Simulation summary

Ba2ZnIn3 (Cm); PET-MAD-S 1.6 (machine-learned potential); volume of the conventional unit cell 366.3 Å³; number of formula units Z 2
CsKRb2Mg4As4 (I4mm, tetragonal); r²SCAN; volume of the conventional unit cell (24 atoms) 695.2 Å³; volume per atom 28.97 Å³
PbCO3 (R32, rhombohedral); rev-vdW-DF2; volume of the conventional unit cell (hexagonal axes, 15 atoms) 225.8 Å³; volume per atom 15.05 Å³
Cs2Th3Ir7Si7 (Amm2, orthorhombic); r2SCAN+rVV10; volume of the conventional unit cell (38 atoms) 883.1 Å³
CoIr4Zn (P4/mmm); PBEsol; volume of the conventional unit cell (Z = 1) 80.38 Å³; volume per atom 13.40 Å³
Cu33Ag7 (P1, triclinic); r²SCAN; volume of the conventional unit cell (40 atoms) 500.8 Å³; volume per atom 12.52 Å³
Hf4Si2CN (P-3m1, trigonal); HSE12s; volume of the conventional unit cell 120.7 Å³; number of atoms in the cell 8
SnPb3Se3Te (R3m); r²SCAN; volume of the conventional unit cell (hexagonal axes, 24 atoms) 804.0 Å³
Mg2AlCr3S8 (R-3m, rhombohedral); r²SCAN; volume of the conventional unit cell (hexagonal axes, Z = 3) 790.9 Å³
BaMnSc2S5 (Cmcm, orthorhombic); r²SCAN; volume of the conventional unit cell (36 atoms) 857.5 Å³; volume per atom 23.82 Å³
monoclinic GeP (C2/m); BEEF-vdW; volume of the conventional unit cell 579.1 Å³; number of atoms in the cell 24
RuCrP2 (Pmc2_1, orthorhombic); r²SCAN; volume of the conventional unit cell 101.2 Å³; number of atoms in the cell 8
Ga2V2O7 (C2/m, monoclinic); SevenNet-0 (machine-learned potential); volume of the conventional unit cell 267.2 Å³; number of formula units Z 2
In2GaAlO6 (R3); r²SCAN; volume of the conventional unit cell (hexagonal axes) 325.0 Å³; number of formula units Z 3
KTl2F7 (Cmmm); r²SCAN; volume of the conventional unit cell 329.8 Å³; number of formula units Z 2
RbNaZnS2 (C2/c); MACE-MPA-0 (machine-learned potential); volume of the conventional unit cell 523.5 Å³; number of atoms in the cell 20